## Cu (111) on top of α-silicon nitride-type Si3N4 (0001)
r2SCAN+rVV10 results
separation between the metal and substrate slabs: 1.65 Å

## La2Pd2SiAs in P-6m2, at 2 GPa
PBEsol results
lowest q = 0 optical phonon frequency ν_opt (minus sign if imaginary): 16.29 cm-1

## YCuSe2 in P2/m, point defect Y(i), in the growth that favours it most
r2SCAN with HSE06 band edges results
ΔE_f(q = +3) with the Fermi energy at the VBM: 0.69 eV
ΔE_f(q = +1) with the Fermi energy at the VBM: 3.16 eV
ΔE_f(q = 0) with the Fermi energy at the VBM: 4.74 eV

## AsS in P212121
r2SCAN+rVV10 shifted to the HSE06 gap results
calculated absorption onset relative to the band gap: 0.11 eV
direct absorption onset at α = 10 μm⁻¹: 2.84 eV
direct optical absorption coefficient α at λ = 589 nm: 0.00 per μm
theoretical maximum power conversion efficiency of a 0.5 μm thick solar cell from direct absorption: 11.4 %

## C10H6Cl6CoN2 in P-4b2
r2SCAN+rVV10 results
shear modulus: 8.2 GPa
modulus of elasticity: 21.2 GPa
Poisson ratio (ν): 0.30
crystal density: 2.13 g/cm^3
bulk modulus (K): 17.2 GPa
universal anisotropy index A^U: 1.5

## (10-10) PrVGe3 surface in P63/mmc, terminated by Ge over Pr
r2SCAN results
work function φ: 4.15 eV

## InAl3P3As in Amm2, at 2 GPa
PBEsol results
lowest q = 0 optical phonon frequency ν_opt (minus sign if imaginary): 44.38 cm-1
mean phonon thermal conductivity κ_ph at a temperature of 300 K: 23.05 W/m·K
directionally averaged lattice thermal conductivity at 300 K without isotope scattering: 23.08 W/m·K

## MnPt2Zn in I4/mmm
r2SCAN with spin–orbit coupling results
magneto-crystalline anisotropy energy density K_MCA: 5.64 MJ/m³
magnetocrystalline anisotropy energy: 2.0 meV per magnetic atom

## OsRuRh8 in P2/m, -2% biaxial strain in the (100) plane
PBEsol results
remark: doubtful: the average over energy may be far from the value at the Fermi level itself, and can even change the other way
mean density of states in a window of roughly ±0.2 eV centred on E_F: 1.105 states/eV per atom

## CrFeAlB2 in Amm2
r2SCAN results
V_zz at the Cr nucleus: -2.59 ×10²¹ V/m²
quadrupole asymmetry parameter for chromium: 0.83
Cr quadrupolar coupling magnitude: 9.40 MHz
highest-frequency Cr NQR line: 5.21 MHz
V_zz at the Fe nucleus: -1.04 ×10²¹ V/m²
quadrupole asymmetry parameter for iron: 0.67

## Sc4C2BiP in P-6m2
r2SCAN results
optical dielectric constant (real part, 633 nm): 8.0
imaginary part of the dielectric function at 633 nm: 12

## Ho3CrO6 in R-3
r2SCAN+U results
K_0: 169 GPa

## ZnBe4Se5 in P21
r2SCAN+rVV10 results
crystal density: 4.57 g/cm^3
energy relative to competing phases: 14 meV per atom
cohesive energy per atom: 3.98 eV/atom

## Y8Te4Se3S in R-3m
r2SCAN+rVV10 results
wavelength of the reflectance dip: 400 nm
reflectance at the dip: 18 %

## RbSr2PuO5 in Immm
r2SCAN+U results
distance to the convex hull: 17 meV per atom
crystal density: 6.05 g/cm^3

## L12 TbTl3
r2SCAN results
C11: 74.4 GPa
C12: 46.2 GPa
C44: 22.3 GPa